Simulation summary

non-crystalline silicon-antimony-tellurium-selenium (8 at.% Si, 22 at.% Sb, 46.9 at.% Te and 23.1 at.% Se) | r²SCAN+D3 (remark: a learned potential made the glass) | formation energy -0.090 eV/atom
a-Al–Si–Ti–O (22.6 at.% Al, 11.9 at.% Si, 2.6 at.% Ti and 62.9 at.% O) | DFT-r2SCAN (remark: a learned potential made the glass) | formation energy -3.042 eV/atom
non-crystalline Al18Si12.5Sr8.6O60.8 | DFT-r2SCAN (remark: a learned potential made the glass) | formation energy -3.131 eV/atom
amorphous Si94Ti6 oxynitride with 30% N | DFT-r2SCAN (remark: a learned potential made the glass) | formation energy -2.255 eV/atom
non-crystalline germanium-arsenic-tellurium-selenium (27 at.% Ge, 15 at.% As, 26.7 at.% Te and 31.3 at.% Se) | r²SCAN+D3 (remark: a learned potential made the glass) | formation energy -0.040 eV/atom
non-crystalline Al27.7Si7.6Ti2.7O62 | DFT-r2SCAN (remark: a learned potential made the glass) | formation energy -3.077 eV/atom
non-crystalline Si25.9Al11.1O52.3N10.7 | DFT-r2SCAN (remark: a learned potential made the glass) | formation energy -2.569 eV/atom
non-crystalline silicon-arsenic-sulfur (7 at.% Si, 14 at.% As and 79 at.% S) | r²SCAN+D3 (remark: a learned potential made the glass) | formation energy -0.119 eV/atom